Calculated properties

Compound  Space group  Method  Result
ordered Sr₀.₅Ba₀.₅TiO₃  Fm-3m  GGA-PBEsol  unit cell volume (40 atoms) 488.6 Å³
Ga₃AlAs₄  Amm2  LDA  unit cell volume 355.1 Å³; number of formula units Z 2
MgCr₄S₈  R3m  r²SCAN  unit cell volume (hexagonal axes) 714.1 Å³; number of formula units Z 3
LiNiF₄  Cmmm  GGA-PBE  unit cell volume (Z = 2) 129.1 Å³; volume per atom 10.76 Å³
Sr2LaFe3O9  P-3m1  HSE  unit cell volume (15 atoms) 172.9 Å³
Hf₅In₂B₈  Immm  r²SCAN  unit cell volume (Z = 2) 384.6 Å³; volume per atom 12.82 Å³
AlPo  P6₃/mmc  r2SCAN+rVV10  unit cell volume (Z = 4) 269.8 Å³
Eu₂(SO₄)₃  C2  r²SCAN  unit cell volume 618.5 Å³; number of formula units Z 2